Calculations on V6AuSn (Pm-3) with r2SCAN meta-GGA yield a shortest V–V bond length of 2.44 Å, a nearest-neighbour bond length d(V–Au) of 2.76 Å and a nearest-neighbour bond length d(V–Sn) of 2.78 Å.

Calculations on SrLaCuOsO6 (P1) with r2SCAN meta-GGA yield a nearest-neighbour bond length d(Os–O) of 1.94 Å, a nearest-neighbour bond length d(Cu–O) of 1.96 Å, a nearest-neighbour bond length d(La–O) of 2.40 Å and a nearest-neighbour bond length d(Sr–O) of 2.49 Å.

Calculations on Sc2CS (R-3m) with r2SCAN meta-GGA yield a nearest-neighbour bond length d(Sc–C) of 2.34 Å and a nearest-neighbour bond length d(Sc–S) of 2.64 Å.

With r2SCAN+rVV10, we obtain for CuNpCl5 (C2/c) a nearest-neighbour bond length d(Cu–Cl) of 2.26 Å and a nearest-neighbour bond length d(Np–Cl) of 2.59 Å.

With r2SCAN+rVV10, we obtain for AuMo6Te6 (C2/m) a shortest Mo–Mo bond length of 2.63 Å, a nearest-neighbour bond length d(Au–Te) of 2.72 Å and a nearest-neighbour bond length d(Mo–Te) of 2.78 Å.

Calculations on La8CoNiIr2 (Cmmm) with r2SCAN meta-GGA yield a nearest-neighbour bond length d(La–Co) of 2.69 Å, a nearest-neighbour bond length d(La–Ni) of 2.78 Å and a nearest-neighbour bond length d(La–Ir) of 2.81 Å.

With r2SCAN meta-GGA, we obtain for La2GeSi2 (C2/m) a shortest Si–Si bond length of 2.33 Å, a nearest-neighbour bond length d(Ge–Si) of 2.50 Å, a nearest-neighbour bond length d(La–Si) of 3.02 Å and a nearest-neighbour bond length d(La–Ge) of 3.14 Å.

Calculations on TlCr3O8 (C2/m) with r2SCAN+U yield a nearest-neighbour bond length d(Cr–O) of 1.60 Å and a nearest-neighbour bond length d(Tl–O) of 2.85 Å.

With r2SCAN+rVV10, we obtain for La4BiTeSe2 (P2/m) a nearest-neighbour bond length d(La–Se) of 3.06 Å, a nearest-neighbour bond length d(La–Bi) of 3.25 Å and a nearest-neighbour bond length d(La–Te) of 3.26 Å.

Calculations on LiBa2EuCu4O8 (Amm2) with r2SCAN meta-GGA yield a nearest-neighbour bond length d(Cu–O) of 1.82 Å, a nearest-neighbour bond length d(Li–O) of 1.90 Å, a nearest-neighbour bond length d(Eu–O) of 2.39 Å and a nearest-neighbour bond length d(Ba–O) of 2.72 Å.

With r2SCAN meta-GGA, we obtain for Nd2Co15Ga2 (R-3m) a shortest Co–Co bond length of 2.38 Å, a nearest-neighbour bond length d(Co–Ga) of 2.54 Å and a nearest-neighbour bond length d(Nd–Co) of 2.92 Å.

With r2SCAN meta-GGA, we obtain for Ba5Al6 (P-6m2) a shortest Al–Al bond length of 2.71 Å and a nearest-neighbour bond length d(Ba–Al) of 3.49 Å.

Calculations on Sr2MnO3Cl (P4/nmm) with r2SCAN+U yield a nearest-neighbour bond length d(Mn–O) of 1.96 Å, a nearest-neighbour bond length d(Sr–O) of 2.44 Å and a nearest-neighbour bond length d(Sr–Cl) of 2.99 Å.

With r2SCAN meta-GGA, we obtain for BaAl2O4 (Pnma) a nearest-neighbour bond length d(Al–O) of 1.82 Å and a nearest-neighbour bond length d(Ba–O) of 2.62 Å.

With r2SCAN+rVV10, we obtain for Rb4Ce3MnS8 (R-3m) a nearest-neighbour bond length d(Mn–S) of 2.74 Å, a nearest-neighbour bond length d(Ce–S) of 2.81 Å and a nearest-neighbour bond length d(Rb–S) of 3.29 Å.

With r2SCAN+rVV10, we obtain for Cs3Ho2YS6 (C2/m) a nearest-neighbour bond length d(Ho–S) of 2.75 Å, a nearest-neighbour bond length d(Y–S) of 2.76 Å and a nearest-neighbour bond length d(Cs–S) of 3.45 Å.

Calculations on Mo2O2(PO4)(P2O7) (Cc) with r2SCAN+U yield a nearest-neighbour bond length d(P–O) of 1.48 Å and a nearest-neighbour bond length d(Mo–O) of 1.66 Å.

With r2SCAN meta-GGA, we obtain for YCo2NiGa4 (R-3m) a nearest-neighbour bond length d(Co–Ga) of 2.45 Å, a nearest-neighbour bond length d(Ni–Ga) of 2.45 Å and a nearest-neighbour bond length d(Y–Ga) of 2.96 Å.

Calculations on HfTi2Pd (P4mm) with r2SCAN meta-GGA yield a nearest-neighbour bond length d(Ti–Pd) of 2.75 Å, a shortest Ti–Ti bond length of 2.81 Å and a nearest-neighbour bond length d(Hf–Pd) of 2.86 Å.

Calculations on Sb2Se3 (Fdd2) with r2SCAN+rVV10 yield a nearest-neighbour bond length d(Sb–Se) of 2.66 Å.

With r2SCAN+rVV10, we obtain for EuGa2Br8 (C2/m) a nearest-neighbour bond length d(Ga–Br) of 2.30 Å and a nearest-neighbour bond length d(Eu–Br) of 2.98 Å.

With r2SCAN meta-GGA, we obtain for La6Ag2Zn (P-3m1) a nearest-neighbour bond length d(La–Ag) of 3.15 Å and a nearest-neighbour bond length d(La–Zn) of 3.25 Å.

Calculations on Ba6Pt2HI3 (C2/m) with r2SCAN+rVV10 yield a nearest-neighbour bond length d(Ba–H) of 3.08 Å, a nearest-neighbour bond length d(Ba–Pt) of 3.10 Å and a nearest-neighbour bond length d(Ba–I) of 3.64 Å.

With r2SCAN meta-GGA, we obtain for Ti4V2Al3C3 (C2/c) a nearest-neighbour bond length d(V–C) of 2.02 Å, a nearest-neighbour bond length d(Ti–C) of 2.10 Å and a nearest-neighbour bond length d(V–Al) of 2.81 Å.

Calculations on TlV(SO4)2 (R-3) with r2SCAN+U yield a nearest-neighbour bond length d(S–O) of 1.45 Å, a nearest-neighbour bond length d(V–O) of 2.01 Å and a nearest-neighbour bond length d(Tl–O) of 2.96 Å.

With r2SCAN meta-GGA, we obtain for YZrRh (Pmmn) a nearest-neighbour bond length d(Zr–Rh) of 2.59 Å and a nearest-neighbour bond length d(Y–Rh) of 2.81 Å.

Calculations on Bi2F7 (P21/m) with r2SCAN+rVV10 yield a nearest-neighbour bond length d(Bi–F) of 2.00 Å.

With r2SCAN meta-GGA, we obtain for MoPt2Ge2Si (Pmc21) a nearest-neighbour bond length d(Pt–Si) of 2.45 Å, a nearest-neighbour bond length d(Pt–Ge) of 2.47 Å and a nearest-neighbour bond length d(Mo–Ge) of 2.58 Å.

With r2SCAN meta-GGA, we obtain for Rb6AmO6 (R-3) a nearest-neighbour bond length d(Am–O) of 2.11 Å and a nearest-neighbour bond length d(Rb–O) of 2.73 Å.

With r2SCAN+rVV10, we obtain for C2H14F4O5SZr (P-1) a nearest-neighbour bond length d(H–O) of 0.97 Å, a nearest-neighbour bond length d(H–C) of 1.09 Å, a nearest-neighbour bond length d(O–S) of 1.55 Å, a nearest-neighbour bond length d(H–F) of 1.60 Å and a nearest-neighbour bond length d(Zr–F) of 2.00 Å.

Calculations on Mn2(SO4)3 (C2/c) with r2SCAN+U yield a nearest-neighbour bond length d(S–O) of 1.42 Å and a nearest-neighbour bond length d(Mn–O) of 1.91 Å.

Calculations on Ca2ScIr7P3 (Cm) with r2SCAN meta-GGA yield a nearest-neighbour bond length d(Ir–P) of 2.23 Å, a nearest-neighbour bond length d(Ca–P) of 2.75 Å, a nearest-neighbour bond length d(Sc–Ir) of 2.77 Å and a shortest Ir–Ir bond length of 2.78 Å.